## N8Na4NpTa3 (R-3m)
r²SCAN results
spin polarisation of the current: 100 %

## Ag4F7Mg (C2/m)
r²SCAN results
spin polarisation of the current: -96 %

## KNiUS3 (Cmcm)
r²SCAN results
spin polarisation of the current: 100 %

## AuFr2O2 (I4/mmm)
r2SCAN+rVV10 results
spin polarisation of the current: -100 %

## Ba3NiO5 (I4/mcm)
r2SCAN+U results
spin polarisation of the current: -100 %

## BaBeCeSe4 (P21/m)
r2SCAN+rVV10 results
spin polarisation of the current: -25 %

## Li3Ce2MnS6 (C2/m)
r²SCAN results
spin polarisation of the current: 100 %